DFT results

Calculations on p-type carriers in CuMg2GaS4 (I-42m) with r2SCAN + SOC yield a thermopower at 900 K for a doping level of 1e+18 cm⁻³ of 888 μV K⁻¹, a thermopower at 900 K for a doping level of 1e+19 cm⁻³ of 689 μV K⁻¹, a thermopower at 900 K for a doping level of 1e+20 cm⁻³ of 491 μV K⁻¹ and a thermopower at 900 K for a doping level of 1e+21 cm⁻³ of 294 μV K⁻¹.
With HSE06 + SOC, we obtain for electrons as charge carriers in Cu2HgSnSe2S2 (Fmm2) a thermopower at 900 K for a doping level of 1e+18 cm⁻³ of -258 μV K⁻¹, a thermopower at 900 K for a doping level of 1e+19 cm⁻³ of -180 μV K⁻¹ and a thermopower at 900 K for a doping level of 1e+20 cm⁻³ of -85 μV K⁻¹.
Calculations on p-type carriers in Li3AuS2 (Ibam) with r2SCAN + SOC yield a thermopower at 900 K for a doping level of 1e+18 cm⁻³ of 667 μV K⁻¹, a thermopower at 900 K for a doping level of 1e+19 cm⁻³ of 469 μV K⁻¹, a thermopower at 900 K for a doping level of 1e+20 cm⁻³ of 278 μV K⁻¹ and a thermopower at 900 K for a doping level of 1e+21 cm⁻³ of 108 μV K⁻¹.
Calculations on electrons in NaSCN·2H2O (C2/c) with r2SCAN + SOC yield a thermopower at 900 K for a doping level of 1e+18 cm⁻³ of -692 μV K⁻¹, a thermopower at 900 K for a doping level of 1e+19 cm⁻³ of -494 μV K⁻¹, a thermopower at 900 K for a doping level of 1e+20 cm⁻³ of -303 μV K⁻¹ and a thermopower at 900 K for a doping level of 1e+21 cm⁻³ of -136 μV K⁻¹.
With r2SCAN + SOC, we obtain for p-type carriers in LaBi5O9 (Cm) a thermopower at 900 K for a doping level of 1e+18 cm⁻³ of 736 μV K⁻¹, a thermopower at 900 K for a doping level of 1e+19 cm⁻³ of 540 μV K⁻¹, a thermopower at 900 K for a doping level of 1e+20 cm⁻³ of 340 μV K⁻¹ and a thermopower at 900 K for a doping level of 1e+21 cm⁻³ of 132 μV K⁻¹.
With r2SCAN + SOC, we obtain for p-type carriers in Bi2Se2S (R-3m) (remark: The undoped crystal's own electrons and holes change the coefficient by 10 μV/K or more up to 10¹⁸ per cm³ at 300 K, up to 10¹⁹ at 600 K and up to 10²⁰ at 900 K, and the second set's often at heavier doping and lower temperature too. Those values, of which some even have their sign reversed, hang on the gap, and on giving electrons and holes the same relaxation time. r2SCAN usually makes a gap too narrow. HSE06 gives these bands a gap of 0.13 eV) a thermopower at 900 K for a doping level of 1e+20 cm⁻³ of 248 μV K⁻¹ and a thermopower at 900 K for a doping level of 1e+21 cm⁻³ of 136 μV K⁻¹.
Calculations on electrons as charge carriers in Ruddlesden–Popper Sr3Ti2O7 with HSE06 + SOC yield a thermopower at 900 K for a doping level of 1e+18 cm⁻³ of -643 μV K⁻¹, a thermopower at 900 K for a doping level of 1e+19 cm⁻³ of -445 μV K⁻¹, a thermopower at 900 K for a doping level of 1e+20 cm⁻³ of -249 μV K⁻¹ and a thermopower at 900 K for a doping level of 1e+21 cm⁻³ of -76 μV K⁻¹.
With HSE06 + SOC, we obtain for electrons as charge carriers in Ba2BiSbO6 (Fm-3m) a thermopower at 900 K for a doping level of 1e+18 cm⁻³ of -640 μV K⁻¹, a thermopower at 900 K for a doping level of 1e+19 cm⁻³ of -442 μV K⁻¹, a thermopower at 900 K for a doping level of 1e+20 cm⁻³ of -251 μV K⁻¹ and a thermopower at 900 K for a doping level of 1e+21 cm⁻³ of -96 μV K⁻¹.
With r2SCAN + SOC, we obtain for holes in La2OS2 (P21/c) a thermopower at 900 K for a doping level of 1e+18 cm⁻³ of 715 μV K⁻¹, a thermopower at 900 K for a doping level of 1e+19 cm⁻³ of 517 μV K⁻¹, a thermopower at 900 K for a doping level of 1e+20 cm⁻³ of 319 μV K⁻¹ and a thermopower at 900 K for a doping level of 1e+21 cm⁻³ of 133 μV K⁻¹.
With HSE06 + SOC, we obtain for p-type carriers in Bi4SeS5 (C2/m) a thermopower at 900 K for a doping level of 1e+18 cm⁻³ of -220 μV K⁻¹, a thermopower at 900 K for a doping level of 1e+19 cm⁻³ of -142 μV K⁻¹, a thermopower at 900 K for a doping level of 1e+20 cm⁻³ of 307 μV K⁻¹ and a thermopower at 900 K for a doping level of 1e+21 cm⁻³ of 188 μV K⁻¹.
With r2SCAN + SOC, we obtain for holes in Ba5Bi2OSe (P4/mmm) (remark: The undoped crystal's own electrons and holes change the coefficient by 10 μV/K or more up to 10¹⁸ per cm³ at 600 K and up to 10¹⁹ at 900 K, and the second set's often at heavier doping and lower temperature too. Those values hang on the gap, and on giving electrons and holes the same relaxation time. r2SCAN usually makes a gap too narrow. HSE06 gives these bands a gap of 0.44 eV) a thermopower at 900 K for a doping level of 1e+18 cm⁻³ of 89 μV K⁻¹, a thermopower at 900 K for a doping level of 1e+19 cm⁻³ of 202 μV K⁻¹ and a thermopower at 900 K for a doping level of 1e+20 cm⁻³ of 104 μV K⁻¹.
Calculations on p-type carriers in Ni2In-type BaH2 with HSE06 + SOC yield a thermopower at 900 K for a doping level of 1e+18 cm⁻³ of 568 μV K⁻¹, a thermopower at 900 K for a doping level of 1e+19 cm⁻³ of 371 μV K⁻¹, a thermopower at 900 K for a doping level of 1e+20 cm⁻³ of 182 μV K⁻¹ and a thermopower at 900 K for a doping level of 1e+21 cm⁻³ of 65 μV K⁻¹.
With r2SCAN + SOC, we obtain for electrons as charge carriers in triclinic RbNbO3 (remark: The electrons are so heavy that they may hop rather than move in bands, which the calculation assumes) a thermopower at 900 K for a doping level of 1e+18 cm⁻³ of -790 μV K⁻¹, a thermopower at 900 K for a doping level of 1e+19 cm⁻³ of -592 μV K⁻¹, a thermopower at 900 K for a doping level of 1e+20 cm⁻³ of -394 μV K⁻¹ and a thermopower at 900 K for a doping level of 1e+21 cm⁻³ of -195 μV K⁻¹.
With r2SCAN + SOC, we obtain for electrons in CdZnTe2 (Cm) a thermopower at 900 K for a doping level of 1e+18 cm⁻³ of -363 μV K⁻¹, a thermopower at 900 K for a doping level of 1e+19 cm⁻³ of -182 μV K⁻¹ and a thermopower at 900 K for a doping level of 1e+20 cm⁻³ of -87 μV K⁻¹.
With r2SCAN + SOC, we obtain for electrons as charge carriers in GaAl3O6 (R-3) a thermopower at 900 K for a doping level of 1e+18 cm⁻³ of -517 μV K⁻¹, a thermopower at 900 K for a doping level of 1e+19 cm⁻³ of -320 μV K⁻¹ and a thermopower at 900 K for a doping level of 1e+20 cm⁻³ of -142 μV K⁻¹.
Calculations on electrons as charge carriers in SrGaAlTe4 (P4/nbm) with r2SCAN + SOC yield a thermopower at 900 K for a doping level of 1e+18 cm⁻³ of -470 μV K⁻¹, a thermopower at 900 K for a doping level of 1e+19 cm⁻³ of -280 μV K⁻¹ and a thermopower at 900 K for a doping level of 1e+20 cm⁻³ of -124 μV K⁻¹.
With r2SCAN + SOC, we obtain for electrons in TiSe3 (P21/m) (remark: The undoped crystal's own electrons and holes change the coefficient by 10 μV/K or more up to 10¹⁹ per cm³ at 300 K, up to 10²⁰ at 600 K and up to 10²⁰ at 900 K, and the second set's often at heavier doping and lower temperature too. Those values hang on the gap, and on giving electrons and holes the same relaxation time. r2SCAN usually makes a gap too narrow. HSE06 gives these bands a gap of 0.46 eV) a thermopower at 900 K for a doping level of 1e+18 cm⁻³ of -121 μV K⁻¹, a thermopower at 900 K for a doping level of 1e+19 cm⁻³ of -129 μV K⁻¹, a thermopower at 900 K for a doping level of 1e+20 cm⁻³ of -188 μV K⁻¹ and a thermopower at 900 K for a doping level of 1e+21 cm⁻³ of -160 μV K⁻¹.
With r2SCAN + SOC, we obtain for electrons as charge carriers in BaAsSe2 (C2) a thermopower at 900 K for a doping level of 1e+18 cm⁻³ of -620 μV K⁻¹, a thermopower at 900 K for a doping level of 1e+19 cm⁻³ of -423 μV K⁻¹, a thermopower at 900 K for a doping level of 1e+20 cm⁻³ of -234 μV K⁻¹ and a thermopower at 900 K for a doping level of 1e+21 cm⁻³ of -84 μV K⁻¹.
Calculations on electrons as charge carriers in CaNbF7 (P21/m) with r2SCAN + SOC (remark: The electrons are so heavy that they may hop rather than move in bands, which the calculation assumes) yield a thermopower at 900 K for a doping level of 1e+18 cm⁻³ of -876 μV K⁻¹, a thermopower at 900 K for a doping level of 1e+19 cm⁻³ of -678 μV K⁻¹, a thermopower at 900 K for a doping level of 1e+20 cm⁻³ of -479 μV K⁻¹ and a thermopower at 900 K for a doping level of 1e+21 cm⁻³ of -280 μV K⁻¹.
Calculations on electrons in monoclinic WO3 (P21/c) with HSE06 + SOC yield a thermopower at 900 K for a doping level of 1e+18 cm⁻³ of -647 μV K⁻¹, a thermopower at 900 K for a doping level of 1e+19 cm⁻³ of -448 μV K⁻¹, a thermopower at 900 K for a doping level of 1e+20 cm⁻³ of -252 μV K⁻¹ and a thermopower at 900 K for a doping level of 1e+21 cm⁻³ of -83 μV K⁻¹.
With HSE06 + SOC, we obtain for electrons as charge carriers in LiGaAs2O7 (C2) a thermopower at 900 K for a doping level of 1e+18 cm⁻³ of -516 μV K⁻¹, a thermopower at 900 K for a doping level of 1e+19 cm⁻³ of -319 μV K⁻¹ and a thermopower at 900 K for a doping level of 1e+20 cm⁻³ of -141 μV K⁻¹.
With HSE06 + SOC, we obtain for p-type carriers in LaAlTe2 (Pm) a thermopower at 900 K for a doping level of 1e+18 cm⁻³ of 246 μV K⁻¹, a thermopower at 900 K for a doping level of 1e+19 cm⁻³ of 306 μV K⁻¹ and a thermopower at 900 K for a doping level of 1e+20 cm⁻³ of 161 μV K⁻¹.
Calculations on electrons as charge carriers in α-SrCN2 with r2SCAN + SOC yield a thermopower at 900 K for a doping level of 1e+18 cm⁻³ of -585 μV K⁻¹, a thermopower at 900 K for a doping level of 1e+19 cm⁻³ of -387 μV K⁻¹, a thermopower at 900 K for a doping level of 1e+20 cm⁻³ of -198 μV K⁻¹ and a thermopower at 900 K for a doping level of 1e+21 cm⁻³ of -59 μV K⁻¹.
Calculations on p-type carriers in Ba2Si (Pnma) with HSE06 + SOC yield a thermopower at 900 K for a doping level of 1e+19 cm⁻³ of 143 μV K⁻¹, a thermopower at 900 K for a doping level of 1e+20 cm⁻³ of 232 μV K⁻¹ and a thermopower at 900 K for a doping level of 1e+21 cm⁻³ of 120 μV K⁻¹.